First-principles data

| Crystal | Space group | Method | Remark | Formation energy from the elements [eV atom⁻¹] | observed |
|---|---|---|---|---|---|
| CuGdKO3 | C2/m | r2SCAN+U | - | -2.3 | - |
| Al7Co2Ru2 | C2/m | BEEF-vdW | - | -0.5 | - |
| Gd2Ba3O7 | I4/mmm | DFT (r2SCAN) | - | -2.9 | - |
| La6CoIrAu2 | P21/c | DFT (r2SCAN) | - | -0.5 | - |
| Nb5FeRu10B4 | P4/m | DFT (r2SCAN) | - | -0.5 | - |
| YSrBaAsO6 | F-43m | DFT (LDA) | - | -3.0 | - |
| beta-AlLi | Fd-3m | MS2 | - | -0.2 | formation enthalpy = -48.1 kJ/mol (298 K) |
| half-Heusler GaLiSi | - | TM | doubtful: it includes the strain energy of another functional's geometry | -0.2 | - |
| Ga2InGe | R-3m | DFT (r2SCAN) | - | 0.1 | - |
| In4BaSe7 | Pmn2_1 | r2SCAN+rVV10 | - | -1.0 | - |
| B6As | Cmcm | DFT (r2SCAN) | - | -0.2 | - |
| Rb3Ac2NpSe6 | C2/m | r2SCAN+rVV10 | - | -2.0 | - |
| Pd5InAs | P4/mmm | SCAN | doubtful: it includes the strain energy of another functional's geometry | -0.6 | - |
| Pd6MoMg | P4/mmm | DFT (r2SCAN) | - | -0.3 | - |
| filled skutterudite Ru4CeP12 | - | RPBE | - | -0.7 | - |
| In2GeTe | I-42d | r2SCAN+rVV10 | - | -0.2 | - |
| Re3Se7Br7 | P31c | r2SCAN+rVV10 | - | -0.4 | - |
| Zn2PtY3 | P4/mmm | MACE-MPA-0 (machine-learned potential) | - | -0.7 | - |
| HfCu6Zn6 | Immm | DFT (r2SCAN) | - | -0.1 | - |
| cinnabar (HgS) | P3_221 | r2SCAN+rVV10 | - | -0.2 | formation enthalpy = -13.9 kcal/mol (cinnabar, red form) |
| Zn2Si | Fm-3m | RPA@r2SCAN | - | 0.2 | - |
| AlBPN | R3m | DFT (r2SCAN) | - | -0.9 | - |
| Zn2CdMg2S5 | I-4m2 | DFT (LDA) | doubtful: it includes the strain energy of another functional's geometry | -1.1 | - |
| NbCu | P4/mmm | r2SCAN-L | - | 0.1 | - |
| Bi2Ti6K | P4/mmm | DFT (r2SCAN) | - | -0.1 | - |
| CuReF6 | Cc | DFT (r2SCAN) | - | -2.1 | - |
| IrFe4W | F-43m | DFT (r2SCAN) | - | 0.0 | - |
| Sn2TiHf3C2 | P3m1 | DFT (r2SCAN) | - | -0.8 | - |
| K3Sc3Te2Se4 | P-3m1 | r2SCAN+rVV10 | - | -1.7 | - |
| Al23Ni6La4 | C2/m | DFT (r2SCAN) | - | -0.5 | - |
| PtCo4W | F-43m | TM | doubtful | 0.0 | - |
| Sn2MoHfSe8 | C2/m | r2SCAN+rVV10 | - | -0.7 | - |